Calculated properties

Task: estimate the DD-RSH-CAM result for a tungsten-for-tantalum substitution in tri-alpha-PbO2-type O6Ta2Zn (site 4c at 0 0.44 0.25) (remark: further charges may be stable).
Answer: (+/0) thermodynamic transition level above the valence band edge 4.11 eV, (+/0) thermodynamic transition level below the conduction band edge 1.64 eV, (0/−) thermodynamic transition level above the valence band edge 5.58 eV and (0/−) thermodynamic transition level below the conduction band edge 0.18 eV

Task: estimate the r2SCAN meta-GGA result for BiNi2Y5 [I4/mcm, #140].
Answer: hyperbolic spectral bandwidth Δ(ħω) 0.00 eV and average interband dielectric loss factor ε″ over the 800–2500 nm band 35

Task: estimate the r2SCAN meta-GGA result for a H7Mg3Re(10-10) slab [P6_3/mmc, #194] (terminated by Mg2H3 over 4 H, from the bulk band edges).
Answer: valence band maximum below the vacuum level 4.30 eV

Task: estimate the rVV10 result for AlSeCl7 [P1].
Answer: softest optical mode frequency at q = 0 (negative if unstable) 39.76 cm-1

Task: estimate the r2SCAN meta-GGA result for Mg2Pt3Sb [R-3m, #166].
Answer: Pt 5d projected DOS at the Fermi level (states/eV per Pt atom) 0.24, Sb 5s projected DOS at the Fermi level (states/eV per Sb atom) 0.099 and Sb 5p projected DOS at the Fermi level (states/eV per Sb atom) 0.37

Q: What does r2SCAN meta-GGA give for TiTa [P4/nmm]?
A: The unscreened intraband plasma energy is 4.98 eV, the first (lowest) plasmon energy is 9.81 eV, the −ε′/ε″ (633 nm) is 0.47, the total solar absorptance of an opaque surface is 37 %, the visible transmittance T_vis at a film thickness of 10 nm is 38 % and the average interband dielectric loss factor ε″ over the 800–2500 nm band is 45.

Task: estimate the r2SCAN meta-GGA result for Ta2Nb5Pt [I4/mmm] (remark: metallic, and in good metals electrons carry most of the heat).
Answer: Pugh's ratio B/G 2.73, longitudinal sound velocity 5.00 km s⁻¹, S-wave velocity VS 2.48 km s⁻¹, mean sound velocity vm 2.78 km s⁻¹, characteristic Debye temperature Θ 319 K and amorphous limit of the lattice thermal conductivity 0.82 W m-1 K-1

Q: What does r2SCAN meta-GGA give for Ag2F7Rb2 [P-1, #2]?
A: The density of states effective mass for electrons is 11 m₀, the CB effective density of states at room temperature is 9.7e+20 cm^-3, the gap to the next-higher conduction band in the same spin channel is 0.08 eV, the m*_DOS,h is 17 m₀, the effective density of states in the valence band at room temperature is 1.8e+21 cm^-3 and the splitting between the top valence band and the next same-spin band is 1.16 eV.